At the r2SCAN level, orthorhombic Al3Ag2IrZr2Hf (Amm2) shows a cell volume V of 326.7 Å³ and a number of atoms in the cell of 18.

According to PBEsol, orthorhombic Ni3CoV4Si4 (Pmm2) has a cell volume V of 158.8 Å³, a number of formula units Z of 1 and a volume per atom of 13.24 Å³.

According to r2SCAN, hexagonal AuScSi (P63mc) has a cell volume V of 106.6 Å³, a number of formula units Z of 2 and a volume per atom of 17.77 Å³.

At the MACE-MPA-0 (machine-learned potential) level, trigonal tin dioxide (SnO2) (P3221) shows a cell volume V of 174.2 Å³ and a number of formula units Z of 3.

At the PET-OMAD-S (machine-learned potential) level, rhodium (Rh) shows a cell volume V (4 atoms) of 53.91 Å³.

According to rigid-ion Morse (force field), tetragonal TiZrCa2O6 (P4mm) (remark: doubtful: it relaxed to a cell whose proportions differ from the given one's by over 8%) has a cell volume V (10 atoms) of 128.4 Å³.

According to rigid-ion Morse (force field), spinel magnesium orthogermanate has a cell volume V (Z = 8) of 580.6 Å³.

According to r2SCAN, tetragonal ZnPd2Li3Ge2 (P-4m2) has a cell volume V of 111.0 Å³ and a number of atoms in the cell of 8.

According to PBEsol, orthorhombic CuMgSr2 (Cmmm) has a cell volume V (Z = 2) of 238.8 Å³.

At the MACE-MPA-0 (a learned potential that was trained on PBE), at its own relaxed structure and not DFT's level, hexagonal terbium diboride (TbB2) (P6/mmm) shows a cell volume V of 36.18 Å³ and a number of formula units Z of 1.

According to r2SCAN+U, tetragonal zircon bismuth vanadate (I41/amd) has a cell volume V (Z = 4) of 343.7 Å³ and a volume per atom of 14.32 Å³.

At the r2SCAN+rVV10 level, tetragonal Bi2AlGa (I-42d) shows a cell volume V of 507.8 Å³, a number of formula units Z of 4 and a volume per atom of 31.74 Å³.